rhombohedral F6 Ga1 Nb1 (space group R-3, no. 148)
functional: an optimally tuned hybrid (PBE-based, with a spin-orbit correction)
calculated Eg,dir − Eg,fund (OT hybrid functional): 0.00 eV

monoclinic As1 K1 O5 Tc1 (space group C2/c, no. 15), (10-2)-oriented surface
functional: r2SCAN meta-GGA
E_surf: 0.66 J/m2

C9H12N6O5 (space group P-1)
functional: r2SCAN+rVV10
V/N: 8.6 Å³ per atom

tetragonal Ni1 Rh2 Sc1 (space group P4/mmm, no. 123)
functional: r2SCAN meta-GGA
absolute value of the nuclear quadrupole coupling constant of nickel: 0.658 MHz
highest ν_NQR(Ni): 0.329 MHz
rhodium electric field gradient (Vzz): -6.39 ×10²¹ V/m²
Rh-site field-gradient asymmetry parameter: 0.15

NaLiY2Te4 (space group P2/m)
functional: r2SCAN+rVV10
m*_DOS (electrons): 1.1 m₀
conduction band effective density of states Nc at room temperature: 2.8e+19 cm⁻³
energy offset of the second conduction band from the first: 0.01 eV
effective mass (holes): 0.60 m₀
mh* (DOS): 1.1 m₀
300 K effective density of valence-band states NV: 2.8e+19 cm⁻³

cubic B1 Gd1 Pd3 (space group Pm-3m, no. 221)
functional: EV93
electronic density of states near the Fermi level (within about 0.2 eV): 0.677 states/eV per atom
degree of spin polarisation around EF: -3.06 %

CaFe2Co2 (space group I4/mmm)
functional: r2SCAN meta-GGA
formation energy from the elements: 0.19 eV/atom

cubic yttrium(III) oxide (space group Ia-3, no. 206), yttrium vacancy next to the hydrogen interstitial
functional: r2SCAN meta-GGA
remark: the host may rearrange around v_Y–H_i(+1)
(+1/−2) charge transition level above the VBM: 0.71 eV

cubic Co1 Hf2 Ir1 (space group Fm-3m, no. 225)
functional: r2SCAN meta-GGA
unscreened Drude plasma energy: 3.14 eV
lowest-energy plasmon: 16.14 eV
solar-weighted absorptance of an optically thick sample: 49 %
visible light transmittance of a 10 nm film: 24 %
mean imaginary dielectric constant ε₂ due to interband transitions at wavelengths of 800 to 2500 nm: 25

orthorhombic Ga1 Ge3 Hf1 Sc1 (space group Amm2, no. 38)
functional: r2SCAN meta-GGA
unscreened Drude plasma energy: 5.12 eV
minimum principal-axis bare plasma energy ħω_p,min: 4.10 eV
lowest-energy plasmon: 17.15 eV
solar-weighted absorptance of an optically thick sample: 40 %
visible light transmittance of a 10 nm film: 20 %
spectral width of the hyperbolic regime: 0.00 eV

P42/nmc HfO2(101) on R-3m Bi2Se3(0001)
functional: r2SCAN+rVV10
ideal work of separation: 0.32 J/m2
shortest interatomic distance across the interface: 2.95 Å
interfacial dipole: 0.06 eV

eulytite (bismuth orthosilicate), chlorine interstitial
functional: r2SCAN, against HSE06's band edges
acceptor level position above Ev: 1.13 eV
deepest defect level measured from the nearest band edge: 1.13 eV